Simulation summary

Crystal & Symmetry & Functional & Result \\
\hline
MgAg2Zn & Fm-3m & rSCAN & cell volume 264.2 Å³; number of formula units Z 4 \\
Bi2SiO5 & Aem2 & DFT (r2SCAN) & cell volume 443.2 Å³; number of formula units Z 4 \\
NaCd2AlSe3S & Cm & DFT (PBEsol) & cell volume (Z = 2) 418.9 Å³; volume per atom 26.18 Å³ \\
MAX-phase V2GaC & - & BEEF-vdW & cell volume 96.27 Å³; number of formula units Z 2 \\
RbFeAlF7 & P4mm & DFT (r2SCAN) & cell volume (10 atoms) 142.3 Å³ \\
ordered Zn0.25Cd0.75S0.25Te0.75 & R3m & DFT (r2SCAN) & cell volume (hexagonal axes, 24 atoms) 743.0 Å³; volume per atom 30.96 Å³ \\
SeO2 & P42/mbc & revPBE+D3 & cell volume (24 atoms) 362.9 Å³; volume per atom 15.12 Å³ \\
W3Se5Te & Cm & PET-OMat-S+D3(BJ) (machine-learned potential) & cell volume 375.8 Å³; number of formula units Z 2; volume per atom 20.88 Å³ \\
monoclinic Lu2O3 & - & DFT (PBEsol) & cell volume (30 atoms) 380.4 Å³ \\
CaMgAg2Au3 & C2 & N12 & cell volume 270.3 Å³; number of atoms in the cell 14; volume per atom 19.31 Å³ \\
RuPt5 & P4/mmm & DFT (PBEsol) & cell volume (6 atoms) 88.42 Å³; volume per atom 14.74 Å³ \\
Zr(HPO3)2 & P-3m1 & r2SCAN+rVV10 & cell volume (11 atoms) 135.6 Å³ \\
K5Bi4InSe2S8 & R-3m & r2SCAN+rVV10 & cell volume (hexagonal axes) 1609 Å³; number of formula units Z 3 \\
ordered AlP0.75As0.25 & Amm2 & PET-OMat-S (machine-learned potential) & cell volume 344.1 Å³; number of atoms in the cell 16 \\
HgAlInO2Se2 & C2 & DFT (PBE) & cell volume 333.0 Å³; number of atoms in the cell 14 \\
ordered Mg0.5Hg0.25Zn0.25Te0.25Se0.75 & Pmm2 & DFT (LDA) & cell volume (8 atoms) 211.3 Å³ \\